Task: estimate the HSE06 with r2SCAN's spin-orbit shift result for BiTeI on MoSe2.
Answer: computed band gap Eg of MoSe₂ 1.79 eV

Q: What does HSE06 with r2SCAN's spin-orbit shift give for SnSb2Te4 on WSTe?
A: The computed band gap Eg of WSTe is 1.65 eV and the computed band gap Eg of SnSb₂Te₄ is 0.585 eV.

Q: What does HSE06 with r2SCAN's spin-orbit shift give for the Bi₂Se₃/phosphorene vdW heterojunction (remark: unreliable, as it has next to no gap)?
A: The computed band gap Eg of phosphorene is 1.55 eV.

Task: estimate the HSE06 with r2SCAN's spin-orbit shift result for the GeI₂/CdI₂ vdW heterojunction.
Answer: computed band gap Eg of CdI₂ 3.12 eV and computed band gap Eg of GeI₂ 2.66 eV

Q: What does HSE06 with r2SCAN's spin-orbit shift give for the Sb₂Te₃/PtO₂ vdW heterojunction?
A: The computed band gap Eg of PtO₂ is 3.43 eV and the computed band gap Eg of Sb₂Te₃ is 0.718 eV.

Task: estimate the HSE06 with r2SCAN's spin-orbit shift result for the HfS₂/Mo₀.₇₅W₀.₂₅S₂ vdW heterojunction.
Answer: computed band gap Eg of Mo₀.₇₅W₀.₂₅S₂ 2.06 eV and computed band gap Eg of HfS₂ 2.01 eV

Task: estimate the HSE06 with r2SCAN's spin-orbit shift result for the Mo₀.₅W₀.₅S₂/HfS₂ vdW heterojunction.
Answer: computed band gap Eg of HfS₂ 2.007 eV and computed band gap Eg of Mo₀.₅W₀.₅S₂ 2.051 eV

Q: What does HSE06 with r2SCAN's spin-orbit shift give for the Mo₀.₂₅W₀.₇₅S₂/PtTeS vdW heterojunction?
A: The computed band gap Eg of PtTeS is 1.230 eV and the computed band gap Eg of Mo₀.₂₅W₀.₇₅S₂ is 2.048 eV.

Q: What does HSE06 with r2SCAN's spin-orbit shift give for the ZrSe₂/HfSSe vdW heterojunction?
A: The computed band gap Eg of HfSSe is 1.41 eV and the computed band gap Eg of ZrSe₂ is 1.08 eV.

Q: What does HSE06 with r2SCAN's spin-orbit shift give for the SnSe₂/PtTeS vdW heterojunction?
A: The computed band gap Eg of PtTeS is 1.230 eV and the computed band gap Eg of SnSe₂ is 1.452 eV.

Task: estimate the HSE06 with r2SCAN's spin-orbit shift result for LaOI on BiBrTe.
Answer: computed band gap Eg of BiBrTe 1.41 eV and computed band gap Eg of LaOI 4.50 eV

Task: estimate the HSE06 with r2SCAN's spin-orbit shift result for the LaOCl/HfNCl vdW heterojunction.
Answer: computed band gap Eg of HfNCl 3.37 eV and computed band gap Eg of LaOCl 5.90 eV

Q: What does HSE06 with r2SCAN's spin-orbit shift give for the PtSeTe/HfSSe vdW heterojunction (remark: unreliable, as it has next to no gap)?
A: The computed band gap Eg of HfSSe is 1.411 eV and the computed band gap Eg of PtSeTe is 1.131 eV.

Task: estimate the HSE06 with r2SCAN's spin-orbit shift result for the CH/HfS₂ vdW heterojunction (remark: unreliable, as it has next to no gap).
Answer: computed band gap Eg of HfS₂ 2.01 eV and computed band gap Eg of CH 4.32 eV

Q: What does HSE06 with r2SCAN's spin-orbit shift give for the ZrSe₃/MoO₃ vdW heterojunction (remark: unreliable, as it has next to no gap)?
A: The computed band gap Eg of MoO₃ is 3.04 eV and the computed band gap Eg of ZrSe₃ is 1.22 eV.

Task: estimate the HSE06 with r2SCAN's spin-orbit shift result for WSi2N4 on CdPSe3.
Answer: computed band gap Eg of CdPSe₃ 2.37 eV and computed band gap Eg of WSi₂N₄ 2.73 eV

Task: estimate the HSE06 with r2SCAN's spin-orbit shift result for the BiOBr/MoO₃ vdW heterojunction.
Answer: computed band gap Eg of MoO₃ 3.04 eV and computed band gap Eg of BiOBr 3.08 eV